Simulation summary

Cs₂Ba₃Cu₂Sb₂S₁₀ [C2/m, monoclinic], point defect As_S, Wyckoff 8j, (x, y, z) = (0.06, 0.14, 0.74), defect E_f minimized over growth conditions | r²SCAN+rVV10 with HSE06 band edges (remark: further charges may be stable) | defect formation enthalpy with the Fermi energy at midgap: 1.08 eV
(001) PrHo₃S₆ surface [P2₁/m, monoclinic], top layer S, then HoS | r²SCAN | outward displacement of the outermost S atoms relative to the slab centre: 0.10 Å
AuAsOS [P2₁, monoclinic] | r²SCAN | ΔE_hull: 65 meV/atom | cohesive energy: 3.57 eV per atom | mass per unit volume: 5.78 g/cm³ | formation energy with SOC: -0.536 eV per atom
Y₅PtS₄ [I4/mmm, tetragonal] | r²SCAN | unscreened Drude plasma energy: 4.23 eV | lowest unscreened intraband plasma energy over electric-field directions: 3.26 eV | lowest-energy plasmon: 13.22 eV | plasmonic FOM (−Re ε/Im ε) at 633 nm: 0.95 | solar absorptivity of the opaque material: 41 % | visible transmittance T_vis at a film thickness of 10 nm: 66 %
RhPd₄Pt₄ [I4/mmm, tetragonal] | r²SCAN | modulus of the Rh atomic spin moment with SO coupling: 0.85 μB | modulus of the Pd atomic spin moment with SO coupling: 0.33 μB | modulus of the Pt atomic spin moment with SO coupling: 0.32 μB | spin contribution to the total magnetic moment with SOC: 3.32 μB per formula unit
LiMn₃S₄F₂ [P-3m1, trigonal], +2% [11-20] uniaxial strain | r²SCAN | computed E_gap: 0.00 eV
Li₄Ta₃NbO₁₂ [R3, rhombohedral], point defect Hᵢ, in the growth regime where the defect forms most readily | r²SCAN with HSE06 band edges | formation energy at the VBM for charge state +1: -2.56 eV | formation energy at the VBM for charge state 0: 1.67 eV | formation energy at the VBM for charge state -1: 6.31 eV
NaCrTiO₄ [Imma, orthorhombic] | r²SCAN+U | energy separation to the next valence band of the same spin: 0.00 eV